Computed values

Compound; Space group; Case; Functional; Remark; Result
MgZn2Se3; Cc; Zn(i) defect, at the chemical potential limit most favorable to the defect; r2SCAN with HSE06 band edges; further charges may be stable; "formation energy at the VBM for charge state +2 -1.35 eV; formation energy at the VBM for charge state +1 0.89 eV; formation energy at the VBM for charge state 0 2.79 eV"
Heusler ScAu2Al; -; -; r²SCAN; -; cell volume per atom 17.6 Å³ per atom